DFT results

Crystal, Symmetry, System, Theory, Remark, Result
BaAl4O7, Pnma, "F on O's site, site 4c at 0.34 0.25 0.71, in the growth that favours it most", r2SCAN with HSE06 band edges, further charges may be stable, formation energy with the Fermi level at midgap -0.64 eV
SrZn2In5, Immm, -, r2SCAN, -, real dielectric function ε_1(633 nm) -25; imaginary relative permittivity (2nk) at 633 nm 30
Zn₈TeSe₇, No. 115, -, an estimate of the branch point (r2SCAN), -, E_BP − E_VBM 1.13 eV
amorphous SiO₂-doped SnO₂ (21 mol% SiO₂), -, -, r2SCAN+rVV10, a learned potential made the glass, "constant-volume specific heat (harmonic approximation, 500 K) 0.493 kJ/(kg K); constant-volume specific heat (harmonic approximation, 600 K) 0.513 kJ/(kg K)"